r²SCAN with spin–orbit coupling predicts that Mg2MnN2 in C2/m has a magnetocrystalline anisotropy constant of 0.73 MJ/m³ and an E_MAE of 0.27 meV per magnetic atom.

r²SCAN with spin–orbit coupling predicts that FeO4Y in I41/amd has a magnetocrystalline anisotropy constant of -2.67 MJ/m³, an E_MAE of -1.3 meV per magnetic atom and a spin-only magnetisation of 0.44 T.

r²SCAN with spin–orbit coupling predicts that Fe2Ni5Pt2 in C2/m has a magnetocrystalline anisotropy constant of 1.77 MJ/m³, an E_MAE of 0.17 meV per magnetic atom, an anisotropy field of 4.0 T, a magnetic hardness parameter κ of 1.33, an upper limit of the energy product of 251 kJ/m³ and a spin-only magnetisation of 1.12 T.

r²SCAN with spin–orbit coupling predicts that NiPd2Pt in P4/mmm has a magnetocrystalline anisotropy constant of 3.14 MJ/m³, a magnetic hardness parameter κ of 5.04, an upper limit of the energy product of 31 kJ/m³ and a spin-only magnetisation of 0.39 T.

r²SCAN with spin–orbit coupling predicts that FeVO4·H2O in P-1 has a magnetocrystalline anisotropy constant of 0.053 MJ/m³ and an E_MAE of 0.032 meV per magnetic atom.

r²SCAN with spin–orbit coupling predicts that Hf3In3Mn2 in P-62m has a magnetocrystalline anisotropy constant of 2.31 MJ/m³, an E_MAE of 1.1 meV per magnetic atom, an anisotropy field of 16 T, a magnetic hardness parameter κ of 4.79, an upper limit of the energy product of 25 kJ/m³ and a spin-only magnetisation of 0.36 T.

r²SCAN with spin–orbit coupling predicts that Li4MnRhO6 in C2 has a magnetocrystalline anisotropy constant of 1.22 MJ/m³ and an E_MAE of 0.39 meV per magnetic atom.

r²SCAN with spin–orbit coupling predicts that As2MnSr in P4/nmm has a magnetocrystalline anisotropy constant of 0.33 MJ/m³ and an E_MAE of 0.19 meV per magnetic atom.